Calculations on monolayer GaS on Ta(110) with r2SCAN+rVV10 with HSE06 band edges (remark: the sheet didn't stay whole; this method failed a lab check: a barrier's change between two contacts, against spectra) yield a barrier height ΦBn of 1.64 eV and a barrier height ΦBp of 1.63 eV.
With r2SCAN+rVV10 with HSE06 band edges, we obtain for Os(0001) on PbF2(110) (fluorite structure) a barrier height ΦBn of 2.25 eV.
Calculations on an YSb/H-terminated diamond(111) Schottky contact with r2SCAN with HSE06 band edges (remark: this method failed its lab check) yield a barrier height ΦBn of 3.07 eV and a barrier height ΦBp of 2.23 eV.
With r2SCAN with HSE06 band edges, we obtain for an YTe/GaN(0001) Schottky contact (remark: this method failed its lab check) a barrier height ΦBn of 0.02 eV and a barrier height ΦBp of 3.13 eV.
Calculations on a Pt3Sn/BP(110) Schottky contact with r2SCAN with HSE06 band edges (remark: this method failed its lab check) yield a barrier height ΦBn of 0.93 eV and a barrier height ΦBp of 1.02 eV.
With r2SCAN+rVV10 with HSE06 band edges, we obtain for the Al(111)/Rb2Se(111) contact (remark: this method failed a lab check: a barrier's change between two metals on one substrate) a barrier height ΦBn of 0.0891 eV and a barrier height ΦBp of 2.54 eV.
Calculations on a-Ba2Ta2O7 deposited on GaN with r2SCAN with hybrid band edges (remark: a learned potential made the glass; this method failed a lab check: barrier for electrons) yield a conduction band offset (Ba2Ta2O7 relative to GaN) of 1.90 eV.
Calculations on the W2C(010)/LiNbO2(0001) contact with r2SCAN+rVV10 with HSE06 band edges (remark: this method failed a lab check: a barrier's change between two metals on one substrate) yield a barrier height ΦBn of 2.24 eV and a barrier height ΦBp of 0.12 eV.
Calculations on P63/mmc Re(10-10) on P-4m2 InGaP2(001) [zincblende (100)] with r2SCAN+rVV10 with HSE06 band edges (remark: this method failed a lab check: a barrier's change between two metals on one substrate) yield a barrier height ΦBn of 0.754 eV and a barrier height ΦBp of 1.03 eV.
With r2SCAN+rVV10 with HSE06 band edges, we obtain for Cmcm LaRh(001) on P21/c LaTaO4(100) (remark: this method failed a lab check: a barrier's change between two metals on one substrate) a barrier height ΦBn of 0.696 eV and a barrier height ΦBp of 4.30 eV.
Calculations on a Re(0001) contact to 1L h-BN with r2SCAN+rVV10 with HSE06 band edges yield a barrier height ΦBn of 2.074 eV and a barrier height ΦBp of 3.547 eV.
Calculations on the HoRh(110)/cubic ZnS(110) contact with r2SCAN+rVV10 with HSE06 band edges (remark: this method failed a lab check: a barrier's change between two metals on one substrate; 4f levels left out) yield a barrier height ΦBn of 1.15 eV and a barrier height ΦBp of 2.26 eV.
Calculations on the Ta3Al2C(100)/RbNdS2(0001) contact with r2SCAN+rVV10 with HSE06 band edges (remark: this method failed a lab check: a barrier's change between two metals on one substrate; 4f levels left out) yield a barrier height ΦBn of 1.60 eV and a barrier height ΦBp of 1.48 eV.
With r2SCAN+rVV10 with HSE06 band edges, we obtain for the MgCu2(100)/tetragonal ZrO2(100) contact, coincidence cell 3 (remark: this method failed a lab check: a barrier's change between two metals on one substrate) a barrier height ΦBn of 1.31 eV and a barrier height ΦBp of 4.39 eV.
Calculations on the In(101)/RbGeI3(110) contact with r2SCAN+rVV10 with HSE06 band edges (remark: this method failed a lab check: a barrier's change between two metals on one substrate) yield a barrier height ΦBn of 0.10 eV and a barrier height ΦBp of 0.26 eV.
Calculations on Pnnm Zr2Se(100) on P21/m ZrSe3(001) with r2SCAN+rVV10 with HSE06 band edges (remark: this method failed a lab check: a barrier's change between two metals on one substrate) yield a barrier height ΦBn of 0.0481 eV and a barrier height ΦBp of 0.899 eV.
With r2SCAN+rVV10 with HSE06 band edges, we obtain for the YbIn(110)/cubic GaN(110) contact (remark: this method failed a lab check: a barrier's change between two metals on one substrate) a barrier height ΦBn of 0.87 eV and a barrier height ΦBp of 2.13 eV.
Calculations on the Pd(001)–NaCl(110) (rock salt type) interface with r2SCAN+rVV10 with HSE06 band edges yield a barrier height ΦBn of 2.86 eV.
Calculations on a-Al0.9Tm0.1O1.5 deposited on GaN with r2SCAN with hybrid band edges (remark: a learned potential made the glass; this method failed a lab check: barrier for electrons; 4f levels left out) yield a conduction band offset (Al0.9Tm0.1O1.5 relative to GaN) of 2.495 eV.
With r2SCAN with HSE06 band edges, we obtain for NiSi2 on BeTe(001) (remark: this method failed a lab check: a barrier's change between two contacts on one III–V crystal; this method failed a lab check: a barrier's change between two nitrides or other such compounds on Si or Ge) a barrier height ΦBn of 1.42 eV and a barrier height ΦBp of 0.987 eV.
Calculations on the AuSn(10-10)/Pb2O3(10-1) contact with r2SCAN+rVV10 with HSE06 band edges (remark: this method failed a lab check: a barrier's change between two metals on one substrate) yield a barrier height ΦBn of 0.19 eV and a barrier height ΦBp of 1.80 eV.